Calculated properties

hexagonal AcAgO2 (No. 194) by r2SCAN => conventional cell volume 169.8 Å³, number of formula units Z 2, volume per atom 21.22 Å³
rhombohedral MoAg (No. 166) by MACE-MPA-0 (machine-learned potential) => cell volume (hexagonal axes) 98.75 Å³, number of atoms in the cell 6, volume per atom 16.46 Å³
tetragonal Sc3AlN4 (No. 139) by PBEsol => unit-cell volume 169.3 Å³, number of atoms in the cell 16
monoclinic IrNiGe2 (No. 11) by PET-OMat-S (machine-learned potential) => cell volume (Z = 2) 120.3 Å³, volume per atom 15.04 Å³
InGaAl2N4 (Cm) by PBEsol => unit cell volume 190.0 Å³, number of formula units Z 2, volume per atom 11.87 Å³
RbLaTa2O7 (P4/mmm) by r2SCAN => cell volume 168.8 Å³, number of formula units Z 1
scheelite-type RbReO4 by PBE => conventional cell volume (Z = 4) 488.2 Å³, volume per atom 20.34 Å³
monoclinic C14H8Se2 (No. 14) by rVV10 => unit cell volume 550.0 Å³, number of atoms in the cell 48
HfZrN2 (P4/mmm) by MACE-MPA-0 (machine-learned potential) => cell volume V (4 atoms) 47.76 Å³, volume per atom 11.94 Å³
cubic NaTiMnH6 (No. 216) by PBE => conventional cell volume 256.0 Å³, number of atoms in the cell 36
monoclinic Sc2HfZrN2O4 (No. 5) by MACE-MPA-0+D3(BJ) (machine-learned potential) => unit-cell volume 248.2 Å³, number of atoms in the cell 20, volume per atom 12.41 Å³
gamma-TiCu (No. 129) by MACE-MPA-0 (machine-learned potential) => unit-cell volume (4 atoms) 57.64 Å³